Simulation summary

[the Boltzmann equation for a metal (r2SCAN, scaled by Ziman's formula, with PBEsol's spin-orbit correction)] TiW7 (space group No. 123): phonon-limited resistivity at 77 K by Ziman's formula in r2SCAN, with any correction for spin-orbit coupling = 0.71 μΩ cm